Calculated properties

Task: estimate the PET-OMat-S (machine-learned potential) result for CuGeP$_{3}$Si (space group Cm).
Answer: cell volume V (24 atoms) 454.2 Å³

Q: What does DFT (PBE) give for AlCu$_{2}$InO$_{4}$ (space group P2/m)?
A: The unit cell volume is 97.59 Å³ and the number of atoms in the cell is 8.

Task: estimate the vdW-DF-cx result for skutterudite RhSb$_{3}$.
Answer: conventional cell volume 797.8 Å³ and number of formula units Z 8

Task: estimate the MACE-MPA-0 (machine-learned potential) result for Ba$_{2}$LaO$_{4}$Sr (space group C2/m).
Answer: cell volume V 319.0 Å³ and number of atoms in the cell 16

Task: estimate the r2SCAN+rVV10 result for BaBiRb (space group P$\bar{6}$2m).
Answer: unit cell volume 415.0 Å³ and number of formula units Z 3

Task: estimate the MACE-MPA-0 (machine-learned potential) result for MnMo (space group Cmmm).
Answer: unit cell volume 54.99 Å³ and number of formula units Z 2

Task: estimate the DFT (PBEsol) result for Cu$_{5}$Ir (space group R$\bar{3}$m).
Answer: unit cell volume (hexagonal axes) 232.9 Å³ and number of atoms in the cell 18

Q: What does r2SCAN+rVV10 give for AtFYb (space group P4/nmm)?
A: The volume of the conventional unit cell (Z = 2) is 151.7 Å³.